Q: What does PBEsol give for Fe$_{3}$B$_{2}$ [Immm]?
A: The cell volume V is 85.38 Å³ and the number of atoms in the cell is 10.

Task: estimate the rev-vdW-DF2 result for Zr$_{3}$TaV$_{4}$Ge$_{4}$ [I4mm].
Answer: cell volume V 396.7 Å³ and number of atoms in the cell 24

Task: estimate the PBEsol result for Au$_{2}$Cu$_{2}$InSn$_{3}$ [P3m1].
Answer: cell volume V 161.0 Å³, number of formula units Z 1 and volume per atom 20.12 Å³

Task: estimate the r2SCAN result for Ca5Rh19P12 [P-62m].
Answer: cell volume V (36 atoms) 536.0 Å³ and volume per atom 14.89 Å³

Q: What does vdW-DF-cx give for ordered Ba$_{0.5}$Sr$_{0.5}$NbO$_{3}$ [Fm-3m]?
A: The cell volume V is 537.0 Å³, the number of atoms in the cell is 40 and the volume per atom is 13.43 Å³.

Task: estimate the PET-OMat-S (machine-learned potential) result for YNbO4 [Cmmm].
Answer: cell volume V (12 atoms) 163.9 Å³

Task: estimate the r2SCAN result for Ca2HfZrSb4 [P2/m].
Answer: cell volume V (8 atoms) 225.1 Å³

Q: What does r2SCAN+rVV10 give for Ba$_{3}$IrO$_{6}$ [P2$_{1}$/c]?
A: The cell volume V is 635.6 Å³, the number of atoms in the cell is 40 and the volume per atom is 15.89 Å³.

Q: What does PET-OMat-S (machine-learned potential) give for Fe$_{2}$CuAl$_{3}$ [P4/mmm]?
A: The cell volume V (Z = 1) is 73.44 Å³.

Task: estimate the r2SCAN result for Ba2YTaO6 [I4/m].
Answer: cell volume V (20 atoms) 301.8 Å³

Task: estimate the r2SCANh result for Ti$_{3}$SnO$_{8}$ [P2/m].
Answer: cell volume V 128.6 Å³ and number of formula units Z 1

Task: estimate the revPBE result for Cd$_{2}$Zn$_{3}$Se$_{4}$Te [Imm2].
Answer: cell volume V 575.5 Å³, number of formula units Z 2 and volume per atom 28.78 Å³